## Cs4ICl3 (Cmmm)
HSE06 results
calculated E<sub>g</sub>: 5.26 eV

## Nb<sub>5</sub>AlSn<sub>2</sub> (I4/mcm, no. 140)
HISS results
density of states within about 0.4 eV of the Fermi energy: 0.466 states/eV per atom

## TiV<sub>3</sub>Ga<sub>2</sub>C<sub>2</sub> (P3m1, no. 156)
r2SCAN results
room-temperature resistivity: 32.0 μΩ-cm

## Er<sub>2</sub>Sn<sub>2</sub>O<sub>7</sub> (Fd-3m, no. 227)
r2SCAN+rVV10 results
remark: 4f moments left out
net magnetization: 0.00 Bohr magnetons per atom